DFT results

HSE06+SOC run on Ba2HfTe2S2 [I4/mmm] finished: Sa (undoped, 300 K) = -550 μV K⁻¹, Sa (undoped, 600 K) = -328 μV K⁻¹, Sa (undoped, 900 K) = -250 μV K⁻¹, thermopower S (undoped, c direction, 300 K) = 1079 μV K⁻¹, thermopower S (undoped, c direction, 600 K) = 654 μV K⁻¹, thermopower S (undoped, c direction, 900 K) = 519 μV K⁻¹
r2SCAN run on cubic MgHfCuAu [F-43m, No. 216] finished: ωp = 4.91 eV, r.m.s. Fermi speed = 6.04 ×10⁵ m/s, bulk resistivity × electron mean free path = 13.2 ×10⁻¹⁶ Ω m²
r2SCAN+rVV10 run on trigonal PdAu2Te6 [P-31m, No. 162] finished: ωp = 6.20 eV, r.m.s. Fermi speed = 8.64 ×10⁵ m/s, bulk resistivity × electron mean free path = 12.2 ×10⁻¹⁶ Ω m², smallest principal plasma frequency = 5.93 eV, maximum plasma energy ħω_p = 6.71 eV, figure of merit ρλ along the optimal transport axis = 10.7 ×10⁻¹⁶ Ω m²
HSE06 run on NiAs-type titanium monosulfide finished: calculated energy band gap = 0.00 eV